Simulation summary

CeOs4Sb12 (Im-3) by DFT-r2SCAN => energy above hull (E_hull) 0.0 meV atom⁻¹, atomisation energy per atom 4.18 eV atom⁻¹, mass density 9.58 g/cc, formation energy per atom including spin-orbit coupling -0.228 eV atom⁻¹
tetragonal Mg2Pd6Cu (P42/mnm) by DFT-r2SCAN => Vzz at the Mg nucleus 0.25 ×10²¹ V/m², asymmetry parameter η of the Mg EFG tensor 0.82, absolute value of eQV_zz/h at the magnesium nucleus 1.19 MHz, highest pure quadrupole resonance frequency of magnesium 0.325 MHz, Vzz at the Cu nucleus 1.50 ×10²¹ V/m², asymmetry parameter η of the Cu EFG tensor 0.77
amorphous Si3N4, Zr on Si's site by DFT-HSE06 (remark: this method missed its lab check in oxides; a learned potential made the glass; often inside a band) => std. dev. over sites, vertical level vs. VBM, 0 → -1 0.20 eV
monoclinic Rb2(H3PO4)(SeO4) (Pc) by DFT-r2SCAN => 1D u_rms(Rb) at 298 K 0.156 Å, 1D u_rms(H) at 298 K 0.186 Å, 1D u_rms(P) at 298 K 0.137 Å, 1D u_rms(Se) at 298 K 0.130 Å, 1D u_rms(O) at 298 K 0.169 Å
tetragonal YCoGa3Ge (I4mm) by DFT-r2SCAN => interband contribution to ε2 at 3 eV 21, interband contribution to ε2 at 5 eV 9.1
klockmannite CuSe by DFT-PBEsol => calculated band gap 0.00 eV
BaMg2PtSi (I4mm) by r2SCAN-L => mean atomic volume 23.2 Å³ per atom
NaPuCl4 (P4/mmm) by r2SCAN+rVV10 => energy above hull (E_hull) 37 meV atom⁻¹, atomisation energy per atom 4.04 eV atom⁻¹, mass density 4.55 g/cc
monoclinic Mn2V3O8 (C2/m), for T = 600 K by r2SCAN+U => lattice thermal conductivity along the a axis 2.7 W m-1 K-1, LTC along the b-axis 2.8 W m-1 K-1, lattice part of the thermal conductivity along c 3.8 W m-1 K-1
orthorhombic Mg8NiPt2 (Immm) by DFT-r2SCAN => Vzz at the Ni nucleus 1.38 ×10²¹ V/m², asymmetry parameter η of the Ni EFG tensor 0.34, absolute value of eQV_zz/h at the nickel nucleus 5.40 MHz, highest pure quadrupole resonance frequency of nickel 2.75 MHz
monoclinic Cs3AlO3 (P21/c) by DFT-HSE06 => electronic part of the relative permittivity (εel) 2.96, index of refraction 1.72, linear birefringence 0.035, sub-bandgap reflectance 0.070, electronic polarizability αe 15.6 Å³ per formula unit
Sr2PdAu3Ge4 (P-4m2) by DFT-r2SCAN => 4d-projected local density of states at the Fermi level per eV per strontium atom 0.41, 4d-projected local density of states at the Fermi level per eV per palladium atom 0.39, 5d-projected local density of states at the Fermi level per eV per gold atom 0.14, 4s-projected local density of states at the Fermi level per eV per germanium atom 0.079, 4p-projected local density of states at the Fermi level per eV per germanium atom 0.54